Calculated properties

Compound, Symmetry, Functional, Result
Y2ZnPt3, #166, DFT-PBEsol, unit cell volume (hexagonal axes) 323.7 Å³; number of atoms in the cell 18
HfMoInN, #164, MACE-MPA-0 (machine-learned potential), volume of the unit cell (Z = 2) 128.1 Å³; volume per atom 16.01 Å³
hcp Ni, P63/mmc, DFT-PBE, cell volume (2 atoms) 21.88 Å³
In4B2P3Sb3, P3m1, PET-OMAD-S (machine-learned potential), unit cell volume (Z = 1) 288.6 Å³
HgZn15Ta8N24, #1, r2SCANh, unit-cell volume 611.5 Å³; number of atoms in the cell 48; volume per atom 12.74 Å³
TlIn2GaF6, R-3, DFT-r2SCAN, "cell volume V (hexagonal axes, Z = 3) 534.6 Å³"
LiPtPd2, Cmmm, DFT-HSE06, unit cell volume 114.1 Å³; number of formula units Z 2
CuAlI4, I-4, DFT-PBEsol, volume of the unit cell (12 atoms) 427.2 Å³
KGeO6I, P312, DFT-r2SCAN, unit-cell volume 132.4 Å³; number of atoms in the cell 9
GeIrS3, P21/m, r2SCAN+rVV10, cell volume V (10 atoms) 187.2 Å³
Zn3SSe2, #119, PET-OMat-S (machine-learned potential), conventional cell volume (Z = 2) 269.3 Å³
double perovskite Sr2MgMoO6, #87, DFT-r2SCAN, cell volume (20 atoms) 246.0 Å³; volume per atom 12.30 Å³
In4AlN2As3, #160, DFT-r2SCAN, "unit cell volume (hexagonal axes, Z = 3) 652.2 Å³"
Ag4Ir3Nb(SO4)8, C2/m, r2SCANh, unit cell volume 1230 Å³; number of formula units Z 2; volume per atom 12.81 Å³
MgRh4CoGa2, #123, DFT (LDA), unit cell volume 103.5 Å³; number of atoms in the cell 8; volume per atom 12.94 Å³
Fe3Au, Pm-3m, DFT-r2SCAN, volume of the unit cell (4 atoms) 54.91 Å³
Ba2IrCuN, #123, r2SCAN+rVV10, unit-cell volume 121.6 Å³; number of atoms in the cell 5
CaPb2, #194, revPBE, conventional cell volume 204.8 Å³; number of atoms in the cell 6
La2PdSi3, #191, DFT-r2SCAN, volume of the conventional unit cell 264.5 Å³; number of atoms in the cell 12
La2RhGe3, #69, DFT-r2SCAN, unit cell volume (48 atoms) 1100 Å³
Hf4N5, #166, DFT-r2SCAN, "unit cell volume (hexagonal axes, Z = 3) 322.4 Å³"
ZrMo2N, #129, MS-B86bl, volume of the unit cell (Z = 2) 111.9 Å³
SbAsP2Se6, #8, vdW-DF-cx, cell volume (20 atoms) 458.6 Å³
In3Al3P2Sb4, #156, PET-MAD-S 1.6 (machine-learned potential), volume of the conventional unit cell 347.6 Å³; number of atoms in the cell 12; volume per atom 28.96 Å³